First-principles data

Q: What does MACE-MPA-0 (machine-learned potential) give for cubic TaTi2Ge (Fm-3m, no. 225) (remark: without LO-TO splitting)?
A: The highest Γ-point phonon frequency is 266 1/cm.

Task: estimate the r2SCAN+U result for orthorhombic CuRa2O3 (Immm, no. 71).
Answer: maximum sphere-projected spin moment 0.48 μB

Task: estimate the r2SCAN+rVV10 result for the (110) monoclinic CH3CoNa3O7P2 surface (P21/m, no. 11) (top layer HO (out of NaHO2), then Co, from the bulk band edges).
Answer: surface EA 1.59 eV

Task: estimate the DFT (r2SCAN) result for orthorhombic Mg2ScSi2 (Cmmm, no. 65).
Answer: V/N 18.7 Å^3/atom

Q: What does SevenNet-0 (machine-learned potential) give for trigonal SnAlO3 (P-31m, no. 162)?
A: The Hill-averaged shear modulus GH is 28.82 GPa, the VRH Young's modulus is 78.77 GPa, the elastic tensor component C11 is 215.5 GPa, the elastic tensor component C12 is 85.74 GPa, the elastic tensor component C13 is 43.85 GPa and the elastic tensor component C33 is 140.4 GPa.

Q: What does hybrid DFT (HSE06) give for monoclinic Ta2YLaO8 (C2, no. 5)?
A: The V/N is 13.0 Å^3/atom.

Q: What does mBEEF give for TiPtPd2 (P4/mmm) (on the lattice of HfPtPd2)?
A: The density of states within about 0.2 eV of the Fermi energy is 0.332 states/eV per atom and the mean carrier speed at the Fermi energy is 2.692 10⁵ m/s.

Q: What does DFT (r2SCAN) give for tetragonal AuAg6Pt (P4/mmm, no. 123)?
A: The plasma energy ħω_p is 6.66 eV, the rms electron group velocity at EF is 11.5 ×10⁵ m/s, the product of electrical resistivity ρ and carrier mean free path λ is 13.5 ×10⁻¹⁶ Ω m², the lowest plasma frequency ωp is 6.65 eV, the maximum Drude plasma frequency is 6.68 eV and the resistivity–mean free path product along the best axis is 13.4 ×10⁻¹⁶ Ω m².